| Compound | Space group | Method | Remark | Result |
|---|---|---|---|---|
| C9H3FMn2O6 | No. 15 | r2SCAN+rVV10 shifted to the HSE06 gap | - | onset of direct absorption at 1 per μm 3.81 eV; calculated onset above band gap 0.11 eV; onset of direct absorption at 10 per μm 5.26 eV; direct absorption at 589 nm 0.00 per μm; efficiency of an ideal solar cell 0.5 μm thick by direct absorption 0.2 % |
| CaNa3B5O10 | No. 2 | r2SCAN shifted to the HSE06 gap | - | onset of direct absorption at 1 per μm 6.83 eV; calculated onset above band gap 0.59 eV; onset of direct absorption at 10 per μm 8.22 eV; direct absorption at 589 nm 0.00 per μm; efficiency of an ideal solar cell 0.5 μm thick by direct absorption 0.0 % |
| P2S7 | No. 2 | r2SCAN+rVV10 shifted to the HSE06 gap | - | onset of direct absorption at 1 per μm 2.84 eV; calculated onset above band gap 0.11 eV; onset of direct absorption at 10 per μm 3.27 eV; direct absorption at 589 nm 0.00 per μm; efficiency of an ideal solar cell 0.5 μm thick by direct absorption 5.9 % |
| GaInZnSeS3 | No. 1 | r2SCAN shifted to the HSE06 gap | - | onset of direct absorption at 1 per μm 2.83 eV; calculated onset above band gap 0.07 eV; onset of direct absorption at 10 per μm 3.72 eV; direct absorption at 589 nm 0.00 per μm; efficiency of an ideal solar cell 0.5 μm thick by direct absorption 6.7 % |
| orthorhombic Pr2SiO4Te | - | r2SCAN shifted to the HSE06 gap | 4f levels left out | onset of direct absorption at 1 per μm 3.08 eV; calculated onset above band gap 0.20 eV; onset of direct absorption at 10 per μm 3.38 eV; direct absorption at 589 nm 0.00 per μm; efficiency of an ideal solar cell 0.5 μm thick by direct absorption 3.6 % |
| C10H8CdCl2N2 | C2/c | r2SCAN+rVV10 shifted to the HSE06 gap | - | onset of direct absorption at 1 per μm 3.86 eV; calculated onset above band gap 0.12 eV; onset of direct absorption at 10 per μm 3.94 eV; direct absorption at 589 nm 0.00 per μm; efficiency of an ideal solar cell 0.5 μm thick by direct absorption 0.2 % |
| C24H28F10N2O6 | No. 2 | r2SCAN+rVV10 shifted to the HSE06 gap | - | onset of direct absorption at 1 per μm 4.96 eV; calculated onset above band gap 0.49 eV; onset of direct absorption at 10 per μm 5.10 eV; direct absorption at 589 nm 0.00 per μm; efficiency of an ideal solar cell 0.5 μm thick by direct absorption 0.0 % |
| Cu(AsF6)2 | P-1 | r2SCAN+rVV10 shifted to the HSE06 gap | - | onset of direct absorption at 1 per μm 4.87 eV; calculated onset above band gap 0.01 eV; onset of direct absorption at 10 per μm 7.60 eV; direct absorption at 589 nm 0.00 per μm; efficiency of an ideal solar cell 0.5 μm thick by direct absorption 0.0 % |
| InAl7N8 | Cm | r2SCAN shifted to the HSE06 gap | - | onset of direct absorption at 1 per μm 4.56 eV; calculated onset above band gap 0.03 eV; onset of direct absorption at 10 per μm 5.34 eV; direct absorption at 589 nm 0.00 per μm; efficiency of an ideal solar cell 0.5 μm thick by direct absorption 0.0 % |
| La2NaKBr8 | No. 10 | r2SCAN+rVV10 shifted to the HSE06 gap | - | onset of direct absorption at 1 per μm 4.83 eV; calculated onset above band gap 0.07 eV; onset of direct absorption at 10 per μm 5.09 eV; direct absorption at 589 nm 0.00 per μm; efficiency of an ideal solar cell 0.5 μm thick by direct absorption 0.0 % |
| UPr3O6Cl3 | No. 176 | r2SCAN shifted to the HSE06 gap | 4f levels left out | onset of direct absorption at 1 per μm 3.32 eV; calculated onset above band gap 0.30 eV; onset of direct absorption at 10 per μm 4.35 eV; direct absorption at 589 nm 0.00 per μm; efficiency of an ideal solar cell 0.5 μm thick by direct absorption 2.0 % |
| Au2NiF8 | No. 14 | r2SCAN+U shifted to the HSE06 gap | - | onset of direct absorption at 1 per μm 4.11 eV; calculated onset above band gap 0.25 eV; onset of direct absorption at 10 per μm 4.99 eV; direct absorption at 589 nm 0.00 per μm; efficiency of an ideal solar cell 0.5 μm thick by direct absorption 0.0 % |
| Y2SrBa3Sb2O12 | No. 146 | r2SCAN shifted to the HSE06 gap | - | onset of direct absorption at 1 per μm 6.21 eV; calculated onset above band gap 0.49 eV; onset of direct absorption at 10 per μm 6.67 eV; direct absorption at 589 nm 0.00 per μm; efficiency of an ideal solar cell 0.5 μm thick by direct absorption 0.0 % |
| Sr2MgSnO5 | Cmc21 | r2SCAN shifted to the HSE06 gap | - | onset of direct absorption at 1 per μm 4.05 eV; calculated onset above band gap 0.27 eV; onset of direct absorption at 10 per μm 5.16 eV; direct absorption at 589 nm 0.00 per μm; efficiency of an ideal solar cell 0.5 μm thick by direct absorption 0.0 % |
| C14H10N4 | No. 2 | r2SCAN+rVV10 shifted to the HSE06 gap | - | onset of direct absorption at 1 per μm 3.54 eV; calculated onset above band gap 0.07 eV; direct absorption at 589 nm 0.00 per μm; efficiency of an ideal solar cell 0.5 μm thick by direct absorption 1.1 % |
| C2H7N5O4 | No. 14 | r2SCAN+rVV10 shifted to the HSE06 gap | - | onset of direct absorption at 1 per μm 3.62 eV; calculated onset above band gap 0.08 eV; onset of direct absorption at 10 per μm 3.62 eV; direct absorption at 589 nm 0.00 per μm; efficiency of an ideal solar cell 0.5 μm thick by direct absorption 0.8 % |
| RaCa2C2O6F2 | No. 63 | r2SCAN shifted to the HSE06 gap | - | onset of direct absorption at 1 per μm 7.39 eV; calculated onset above band gap 0.55 eV; onset of direct absorption at 10 per μm 8.47 eV; direct absorption at 589 nm 0.00 per μm; efficiency of an ideal solar cell 0.5 μm thick by direct absorption 0.0 % |
| C6H2O2Cl4·3H2O | P-1 | r2SCAN+rVV10 shifted to the HSE06 gap | - | onset of direct absorption at 1 per μm 4.47 eV; calculated onset above band gap 0.38 eV; onset of direct absorption at 10 per μm 4.60 eV; direct absorption at 589 nm 0.00 per μm; efficiency of an ideal solar cell 0.5 μm thick by direct absorption 0.0 % |
| post-perovskite ZnNaF3 | - | r2SCAN shifted to the HSE06 gap | - | onset of direct absorption at 1 per μm 7.85 eV; calculated onset above band gap 1.09 eV; onset of direct absorption at 10 per μm 8.40 eV; direct absorption at 589 nm 0.00 per μm; efficiency of an ideal solar cell 0.5 μm thick by direct absorption 0.0 % |
| Ca4O3(OH)2 | P-3m1 | r2SCAN+rVV10 shifted to the HSE06 gap | - | onset of direct absorption at 1 per μm 5.99 eV; calculated onset above band gap 0.20 eV; onset of direct absorption at 10 per μm 6.06 eV; direct absorption at 589 nm 0.00 per μm; efficiency of an ideal solar cell 0.5 μm thick by direct absorption 0.0 % |
| BeKP3O9 | No. 19 | r2SCAN shifted to the HSE06 gap | - | onset of direct absorption at 1 per μm 8.19 eV; calculated onset above band gap 0.61 eV; onset of direct absorption at 10 per μm 9.57 eV; direct absorption at 589 nm 0.00 per μm; efficiency of an ideal solar cell 0.5 μm thick by direct absorption 0.0 % |
| CuTlF5 | No. 15 | r2SCAN shifted to the HSE06 gap | - | onset of direct absorption at 1 per μm 3.25 eV; calculated onset above band gap 0.00 eV; onset of direct absorption at 10 per μm 3.31 eV; direct absorption at 589 nm 0.00 per μm; efficiency of an ideal solar cell 0.5 μm thick by direct absorption 2.5 % |
| CoVO4 | Cmcm | r2SCAN+U shifted to the HSE06 gap | - | onset of direct absorption at 1 per μm 3.70 eV; calculated onset above band gap 0.59 eV; onset of direct absorption at 10 per μm 4.04 eV; direct absorption at 589 nm 0.00 per μm; efficiency of an ideal solar cell 0.5 μm thick by direct absorption 0.9 % |
| AlLiK2H6 | No. 166 | r2SCAN shifted to the HSE06 gap | - | onset of direct absorption at 1 per μm 4.79 eV; calculated onset above band gap 1.09 eV; onset of direct absorption at 10 per μm 5.90 eV; direct absorption at 589 nm 0.00 per μm; efficiency of an ideal solar cell 0.5 μm thick by direct absorption 0.0 % |
| C6H9N7O3 | No. 2 | r2SCAN+rVV10 shifted to the HSE06 gap | - | onset of direct absorption at 1 per μm 3.50 eV; calculated onset above band gap 0.24 eV; onset of direct absorption at 10 per μm 3.56 eV; direct absorption at 589 nm 0.00 per μm; efficiency of an ideal solar cell 0.5 μm thick by direct absorption 1.3 % |
| ULaCl6 | No. 174 | r2SCAN+U shifted to the HSE06 gap | - | onset of direct absorption at 1 per μm 3.20 eV; calculated onset above band gap 0.14 eV; onset of direct absorption at 10 per μm 5.84 eV; direct absorption at 589 nm 0.00 per μm; efficiency of an ideal solar cell 0.5 μm thick by direct absorption 1.8 % |
| C21H21NO | No. 1 | r2SCAN+rVV10 shifted to the HSE06 gap | - | onset of direct absorption at 1 per μm 3.64 eV; calculated onset above band gap 0.11 eV; onset of direct absorption at 10 per μm 3.65 eV; direct absorption at 589 nm 0.00 per μm; efficiency of an ideal solar cell 0.5 μm thick by direct absorption 0.7 % |
| Zn3Fe9P8O32 | No. 2 | r2SCAN+U shifted to the HSE06 gap | - | onset of direct absorption at 1 per μm 4.28 eV; calculated onset above band gap 0.53 eV; onset of direct absorption at 10 per μm 6.09 eV; direct absorption at 589 nm 0.00 per μm; efficiency of an ideal solar cell 0.5 μm thick by direct absorption 0.0 % |
| SnPO3F | No. 14 | r2SCAN+rVV10 shifted to the HSE06 gap | - | onset of direct absorption at 1 per μm 5.43 eV; calculated onset above band gap 0.97 eV; onset of direct absorption at 10 per μm 5.75 eV; direct absorption at 589 nm 0.00 per μm; efficiency of an ideal solar cell 0.5 μm thick by direct absorption 0.0 % |
| SnBiSbO6 | No. 163 | r2SCAN shifted to the HSE06 gap with spin–orbit coupling | - | onset of direct absorption at 1 per μm 3.48 eV; calculated onset above band gap 0.41 eV; onset of direct absorption at 10 per μm 3.84 eV; direct absorption at 589 nm 0.00 per μm; efficiency of an ideal solar cell 0.5 μm thick by direct absorption 1.2 % |
| C18H26F12HgN2P2S2 | No. 2 | r2SCAN+rVV10 shifted to the HSE06 gap | - | onset of direct absorption at 1 per μm 3.95 eV; calculated onset above band gap 0.20 eV; onset of direct absorption at 10 per μm 4.21 eV; direct absorption at 589 nm 0.00 per μm; efficiency of an ideal solar cell 0.5 μm thick by direct absorption 0.1 % |
| CdThAs2O8 | No. 119 | r2SCAN shifted to the HSE06 gap | - | onset of direct absorption at 1 per μm 5.56 eV; calculated onset above band gap 0.47 eV; onset of direct absorption at 10 per μm 6.17 eV; direct absorption at 589 nm 0.00 per μm; efficiency of an ideal solar cell 0.5 μm thick by direct absorption 0.0 % |